Computed values

Crystal & Space group & Functional & Result \\
\hline
CuIrF6 & No. 15 & r²SCAN+U & field gradient Vzz (Cu) 26.7 ×10²¹ V/m²; field gradient's asymmetry (Cu) 0.12; quadrupole coupling size (Cu) 142 MHz; highest NQR line (Cu) 71.1 MHz \\
Sr2Pt2Si & No. 15 & r²SCAN & field gradient Vzz (Sr) 9.39 ×10²¹ V/m²; field gradient's asymmetry (Sr) 0.88; quadrupole coupling size (Sr) 69.2 MHz; highest NQR line (Sr) 10.8 MHz; field gradient Vzz (Si) -1.50 ×10²¹ V/m²; field gradient's asymmetry (Si) 0.17 \\
ZrCo6Si4 & No. 187 & r²SCAN & field gradient Vzz (Zr) -5.49 ×10²¹ V/m²; field gradient's asymmetry (Zr) 0.00; quadrupole coupling size (Zr) 23.3 MHz; highest NQR line (Zr) 7.00 MHz \\
sodium chromate & No. 63 & r²SCAN & field gradient Vzz (Cr) 0.154 ×10²¹ V/m²; field gradient's asymmetry (Cr) 0.62; quadrupole coupling size (Cr) 0.558 MHz; highest NQR line (Cr) 0.296 MHz \\
RbGaCl3 & P21/c & r²SCAN+rVV10 & field gradient Vzz (Rb) 2.50 ×10²¹ V/m²; field gradient's asymmetry (Rb) 0.96; quadrupole coupling size (Rb) 8.07 MHz; highest NQR line (Rb) 4.61 MHz; field gradient Vzz (Ga) -9.49 ×10²¹ V/m²; field gradient's asymmetry (Ga) 0.28 \\
TlMnCrSe3 & P21/m & r²SCAN & field gradient Vzz (Tl) 6.66 ×10²¹ V/m²; field gradient's asymmetry (Tl) 0.96; field gradient Vzz (Mn) -2.27 ×10²¹ V/m²; field gradient's asymmetry (Mn) 0.18; quadrupole coupling size (Mn) 18.1 MHz; highest NQR line (Mn) 5.40 MHz \\
NaAgInCl6 & P312 & r²SCAN+rVV10 & field gradient Vzz (Na) -0.04 ×10²¹ V/m²; field gradient's asymmetry (Na) 0.00; quadrupole coupling size (Na) 0.103 MHz; highest NQR line (Na) 0.052 MHz; field gradient Vzz (Ag) -0.21 ×10²¹ V/m²; field gradient's asymmetry (Ag) 0.00 \\
In3Al5O12 & No. 230 & r²SCAN & field gradient Vzz (In) -7.01 ×10²¹ V/m²; field gradient's asymmetry (In) 0.79; quadrupole coupling size (In) 131 MHz; highest NQR line (In) 20.6 MHz; field gradient Vzz (O) 0.51 ×10²¹ V/m²; field gradient's asymmetry (O) 0.85 \\
Y2MgIn3 & No. 69 & r²SCAN & field gradient Vzz (Mg) 1.65 ×10²¹ V/m²; field gradient's asymmetry (Mg) 0.05; quadrupole coupling size (Mg) 7.95 MHz; highest NQR line (Mg) 2.38 MHz \\
YCo2B2 & I4/mmm & r²SCAN & field gradient Vzz (Y) -9.69 ×10²¹ V/m²; field gradient's asymmetry (Y) 0.00; field gradient Vzz (Co) 1.31 ×10²¹ V/m²; field gradient's asymmetry (Co) 0.00; quadrupole coupling size (Co) 13.3 MHz; highest NQR line (Co) 2.86 MHz \\
Y3AgIn3Ge2 & No. 189 & r²SCAN & field gradient Vzz (Y) 1.79 ×10²¹ V/m²; field gradient's asymmetry (Y) 0.02; field gradient Vzz (Ag) -4.12 ×10²¹ V/m²; field gradient's asymmetry (Ag) 0.00; field gradient Vzz (In) -7.21 ×10²¹ V/m²; field gradient's asymmetry (In) 0.23 \\
V2CuGa & No. 123 & r²SCAN & field gradient Vzz (V) 1.38 ×10²¹ V/m²; field gradient's asymmetry (V) 0.09; quadrupole coupling size (V) 1.73 MHz; highest NQR line (V) 0.371 MHz; field gradient Vzz (Cu) -5.41 ×10²¹ V/m²; field gradient's asymmetry (Cu) 0.00 \\
Ba2SrCo2O6 & No. 166 & r²SCAN+U & field gradient Vzz (O) 2.06 ×10²¹ V/m²; field gradient's asymmetry (O) 0.06; quadrupole coupling size (O) 1.27 MHz; highest NQR line (O) 0.382 MHz \\
YNiIn4 & No. 63 & r²SCAN & field gradient Vzz (Y) 4.90 ×10²¹ V/m²; field gradient's asymmetry (Y) 0.33; field gradient Vzz (Ni) -1.26 ×10²¹ V/m²; field gradient's asymmetry (Ni) 0.77; quadrupole coupling size (Ni) 4.94 MHz; highest NQR line (Ni) 2.70 MHz \\
La8NiIn3 & P63mc & r²SCAN & field gradient Vzz (Ni) 0.69 ×10²¹ V/m²; field gradient's asymmetry (Ni) 0.00; quadrupole coupling size (Ni) 2.70 MHz; highest NQR line (Ni) 1.35 MHz; field gradient Vzz (In) -3.29 ×10²¹ V/m²; field gradient's asymmetry (In) 0.24 \\
Ni2SbTe2 & No. 194 & r²SCAN+rVV10 & field gradient Vzz (Ni) -0.54 ×10²¹ V/m²; field gradient's asymmetry (Ni) 0.00; quadrupole coupling size (Ni) 2.11 MHz; highest NQR line (Ni) 1.05 MHz; field gradient Vzz (Sb) 17.6 ×10²¹ V/m²; field gradient's asymmetry (Sb) 0.00 \\
YPd2P2 & No. 139 & r²SCAN & field gradient Vzz (Y) -1.93 ×10²¹ V/m²; field gradient's asymmetry (Y) 0.00; field gradient Vzz (P) 5.19 ×10²¹ V/m²; field gradient's asymmetry (P) 0.00 \\
CaLaPd5Ga2 & No. 123 & r²SCAN & field gradient Vzz (Ca) -2.34 ×10²¹ V/m²; field gradient's asymmetry (Ca) 0.00; quadrupole coupling size (Ca) 2.30 MHz; highest NQR line (Ca) 0.494 MHz; field gradient Vzz (La) -3.83 ×10²¹ V/m²; field gradient's asymmetry (La) 0.00 \\
La2Fe2Ga2C & No. 12 & r²SCAN & field gradient Vzz (La) -3.96 ×10²¹ V/m²; field gradient's asymmetry (La) 0.65; quadrupole coupling size (La) 19.7 MHz; highest NQR line (La) 4.04 MHz; field gradient Vzz (Fe) -5.36 ×10²¹ V/m²; field gradient's asymmetry (Fe) 0.56 \\
K6WP4 & No. 186 & r²SCAN+rVV10 & field gradient Vzz (W) 1.31 ×10²¹ V/m²; field gradient's asymmetry (W) 0.00 \\
SnSi2O6 & No. 15 & r²SCAN & field gradient Vzz (Sn) -4.86 ×10²¹ V/m²; field gradient's asymmetry (Sn) 0.77; field gradient Vzz (Si) 2.84 ×10²¹ V/m²; field gradient's asymmetry (Si) 0.46 \\
Mn2O(PO4) & P-1 & r²SCAN+U & field gradient Vzz (P) 1.50 ×10²¹ V/m²; field gradient's asymmetry (P) 0.48 \\
C5H4ClIN4O & No. 14 & r²SCAN+rVV10 & field gradient Vzz (O) -14.3 ×10²¹ V/m²; field gradient's asymmetry (O) 0.81; quadrupole coupling size (O) 8.83 MHz; highest NQR line (O) 2.41 MHz; field gradient Vzz (I) 114 ×10²¹ V/m²; field gradient's asymmetry (I) 0.16 \\
Na2BaCeF8 & No. 119 & r²SCAN & field gradient Vzz (Ba) -5.99 ×10²¹ V/m²; field gradient's asymmetry (Ba) 0.00; quadrupole coupling size (Ba) 34.2 MHz; highest NQR line (Ba) 17.1 MHz; field gradient Vzz (Ce) 1.87 ×10²¹ V/m²; field gradient's asymmetry (Ce) 0.00 \\